We ran DFT (PBEsol) on Pd$_7$CoSi$_2$ [I4/mmm, #139] and found that its volume of the conventional unit cell is 291.0 Å³, its number of formula units Z is 2 and its volume per atom is 14.55 Å³. When CsS$_2$IO$_8$ [C2/m, #12] is calculated with r2SCAN meta-GGA, the volume of the conventional unit cell is 453.8 Å³ and the number of formula units Z is 2. We ran SCAN on TaC [F-43m] and found that its volume of the conventional unit cell is 110.2 Å³, its number of atoms in the cell is 8 and its volume per atom is 13.77 Å³. We ran HSE06 hybrid DFT on Cs2HfS3 [Cmcm] and found that its volume of the conventional unit cell (Z = 4) is 816.2 Å³. When In$_2$Sc$_2$Lu$_2$O [Fmmm, #69] is calculated with r2SCAN meta-GGA, the volume of the conventional unit cell (Z = 4) is 606.0 Å³. We ran DFT (PBEsol) on Pb$_6$TlS$_7$ [R$\bar{3}$, #148] and found that its volume of the conventional unit cell (hexagonal axes, 42 atoms) is 1069 Å³. We ran SevenNet-0 (machine-learned potential) on Ru$_2$SrBaO$_6$ [P4/mmm, #123] and found that its volume of the conventional unit cell (10 atoms) is 130.2 Å³ and its volume per atom is 13.02 Å³. We ran DFT (PBE) on LaAl2As2 [P-3m1] and found that its volume of the conventional unit cell is 115.9 Å³ and its number of atoms in the cell is 5. When W$_2$V$_{12}$SiGe [Fm$\bar{3}$, #202] is calculated with r2SCAN meta-GGA, the volume of the conventional unit cell is 872.6 Å³, the number of formula units Z is 4 and the volume per atom is 13.63 Å³. We ran DFT (PBEsol) on KNaLi2Be4P4 [C2/m] and found that its volume of the conventional unit cell is 383.6 Å³, its number of formula units Z is 2 and its volume per atom is 15.98 Å³. We ran r²SCAN+rVV10 on Zr$_4$BiTe$_3$ [Pmmn, #59] and found that its volume of the conventional unit cell is 411.5 Å³, its number of atoms in the cell is 16 and its volume per atom is 25.72 Å³. When AlAgMg$_2$Te$_4$ [I$\bar{4}$2m, #121] is calculated with r2SCAN meta-GGA, the volume of the conventional unit cell (Z = 2) is 515.2 Å³.